First-principles data

## Ag2 Al2 Sr1 (I4/mmm, no. 139)
DFT-r2SCAN results
cell volume: 221.1 Å³
number of atoms in the cell: 10

## Cd1 Mg1 O6 Sn1 Ti1 (R3, no. 146)
DFT-PBE results
cell volume (hexagonal axes): 365.3 Å³
number of formula units Z: 3

## Al1 Ca1 La3 O8 Sr1 (Amm2, no. 38)
DFT-HSE06 results
conventional cell volume: 397.6 Å³
number of formula units Z: 2
volume per atom: 14.20 Å³

## Au1 Br2 Cs3 (Immm, no. 71)
r²SCAN+rVV10 results
cell volume V: 559.2 Å³
number of formula units Z: 2

## Bi2 Co2 Ti1 V1 (P4̄m2, no. 115)
r²SCAN+rVV10 results
remark: doubtful
volume of the unit cell (6 atoms): 106.1 Å³

## ScMn4Ga8 (I4/mmm)
DFT-r2SCAN results
cell volume: 393.1 Å³
number of atoms in the cell: 26

## Sc5AlN6 (P-6m2)
DFT-PBE results
cell volume V (Z = 1): 156.5 Å³

## Ge1 Sb1 (Fm3̄m, no. 225)
DFT-PBE results
volume of the unit cell (Z = 4): 197.3 Å³

## ordered Zr₀.₅Ti₀.₅FeIrGa (I222, no. 23)
DFT-PBEsol results
cell volume (32 atoms): 442.2 Å³

## Al3 Ge1 (Pmma, no. 51)
DFT-r2SCAN results
cell volume V (Z = 4): 287.0 Å³

## Cd1 Pt2 Sc1 (P4/mmm, no. 123)
DFT-r2SCAN results
unit cell volume: 69.61 Å³
number of formula units Z: 1
volume per atom: 17.40 Å³

## Sc1 Si1 Te3 (P3̄1m, no. 162)
PET-OMat-S+D3(BJ) (machine-learned potential) results
cell volume V (10 atoms): 287.7 Å³

## Co1 Cu1 Hf2 (P4/mmm, no. 123)
DFT-PBEsol results
cell volume (Z = 1): 62.43 Å³
volume per atom: 15.61 Å³

## Cl4 I1 K3 (P3̄m1, no. 164)
DFT-r2SCAN results
unit-cell volume (Z = 1): 281.1 Å³
volume per atom: 35.14 Å³

## monoclinic InSe
DFT (LDA) results
volume of the unit cell: 199.5 Å³
number of formula units Z: 4

## V2AsSe (P-6m2)
r²SCAN+rVV10 results
conventional cell volume: 69.24 Å³
number of atoms in the cell: 4

## O12 P3 Rb1 Th2 (C2/c, no. 15)
DFT-r2SCAN results
volume of the conventional unit cell: 982.1 Å³
number of atoms in the cell: 72
volume per atom: 13.64 Å³

## δ-CsPbI₃ (Pnma, no. 62)
vdW-DF2 results
volume of the unit cell: 992.0 Å³
number of atoms in the cell: 20

## Cs3 F7 Ti1 (P4/mbm, no. 127)
DFT-PBE results
cell volume: 475.8 Å³
number of atoms in the cell: 22

## Al1 Ca1 Ga1 Te4 (P4/nbm, no. 125)
MS1 results
cell volume: 448.3 Å³
number of atoms in the cell: 14

## W1 Zr4 (I4/m, no. 87)
EAM (force field) results
volume of the conventional unit cell: 212.7 Å³
number of atoms in the cell: 10

## Al1 O4 Ta1 (I4₁md, no. 109)
PET-OMAD-S (machine-learned potential) results
unit cell volume (Z = 4): 247.5 Å³
volume per atom: 10.31 Å³

## AgInW2O8 (P2/c)
DFT-r2SCAN results
volume of the unit cell: 303.4 Å³
number of atoms in the cell: 24

## Ag4 Cu2 Fr2 S1 Te3 (Cm, no. 8)
PET-MAD-S 1.6 (machine-learned potential) results
remark: doubtful: it relaxed to a cell whose proportions differ from the given one's by over 8%
cell volume: 868.8 Å³
number of formula units Z: 2

## cubic antiperovskite Sr₃NBi
DFT-PBEsol results
volume of the unit cell: 139.0 Å³
number of atoms in the cell: 5

## Ti5Fe3 (Cmmm)
DFT-PBEsol results
unit cell volume (Z = 2): 211.5 Å³
volume per atom: 13.22 Å³

## Cs₂AgBiCl₆ double perovskite
DFT-r2SCAN results
cell volume V (Z = 4): 1261 Å³

## ZrTiTe4 (C2/m)
rev-vdW-DF2 results
unit cell volume: 338.6 Å³
number of formula units Z: 2

## Ge1 In2 S1 Te2 (P3m1, no. 156)
r²SCAN+SOC results
unit cell volume: 164.1 Å³
number of formula units Z: 1
volume per atom: 27.36 Å³

## Br1 K1 P1 Sc1 (R3m, no. 160)
DFT-PBE results
volume of the unit cell (hexagonal axes): 325.8 Å³
number of atoms in the cell: 12

## La3In2 (Immm)
MACE-MPA-0 (machine-learned potential) results
volume of the conventional unit cell: 323.7 Å³
number of formula units Z: 2
volume per atom: 32.37 Å³

## cubic PrO₂
DFT-r2SCAN results
volume of the conventional unit cell: 158.0 Å³
number of atoms in the cell: 12